Simulation summary

Within the study of doping limits (r2SCAN+rVV10, against HSE06's band edges), Ba2HfTe4 [Pbam, #55] is found to have a p-type doping limit above the valence-band top of -0.16 eV and a n-type doping limit below the conduction-band bottom of 0.02 eV.